Q: What does DFT (PBEsol) give for PbSrTi2O6 (I-42m) (at 4 GPa)?
A: The calculated direct band gap is 1.977 eV.

Task: estimate the hybrid DFT (HSE06) result for AuNaCaGeS$_4$ (C2, No. 5).
Answer: calculated direct band gap 2.927 eV and hole effective mass (harmonic mean over directions) 0.915 mₑ

Q: What does hybrid DFT (HSE06) give for Al$_5$GaP$_5$Sb (P3m1, No. 156)?
A: The calculated direct band gap is 0.919 eV.

Experimentally, SiC (cubic, F-43m) has a smallest direct gap of 6.0 eV (300 K).
Task: estimate the vdW-DF3-opt1 result for SiC (P4$_2$/mnm, No. 136).
Answer: calculated direct band gap 2.807 eV

Task: estimate the DD-RSH-CAM result for Ga$_2$In$_5$P$_5$As$_2$ (R3m, No. 160) (P = 2 GPa).
Answer: calculated direct band gap 1.030 eV

Q: What does hybrid DFT (HSE06) give for Ga$_7$P$_5$As$_2$ (R3m, No. 160)?
A: The calculated direct band gap is 1.954 eV.

Q: What does hybrid DFT (HSE06) give for Sn$_4$HfSe$_{10}$ (P$\bar{3}$m1, No. 164)?
A: The calculated direct band gap is 1.631 eV.

Task: estimate the hybrid DFT (HSE06) result for PtHf$_2$ZrS$_8$ (P3m1, No. 156).
Answer: calculated direct band gap 2.076 eV

Q: What does hybrid DFT (HSE06) give for CaTeO$_3$ (P2$_1$/c, No. 14) (keeping the SrTeO$_3$ lattice)?
A: The calculated direct band gap is 5.211 eV.

Q: What does QSGW give for GaSF (P3m1) (at 1 GPa)?
A: The calculated direct band gap is 6.178 eV.

Q: What does vdW-DF-cx give for BaMgAsF (P4/nmm)?
A: The calculated direct band gap is 1.551 eV.

Task: estimate the hybrid DFT (HSE06) result for AgGa4AlS8 (P-42m) (on the lattice of AgGa4AlSe8).
Answer: calculated direct band gap 2.153 eV

Task: estimate the hybrid DFT (HSE06) result for Al$_2$SrTe$_4$ (I422, No. 97).
Answer: calculated direct band gap 2.328 eV

Q: What does sX-LDA give for alpha-Bi$_2$SeO$_5$ (+4.5% (010) biaxial strain)?
A: The calculated direct band gap is 4.199 eV.

Q: What does rSCAN give for the (10-10) surface of Pb6Se5Te (P-3m1) (3.8 Å film)?
A: The calculated direct band gap is 1.018 eV.

Q: What does rVV10 give for BiSbAlS$_4$Br (Cm, No. 8) (-0.8% (001) biaxial strain)?
A: The calculated direct band gap is 1.555 eV.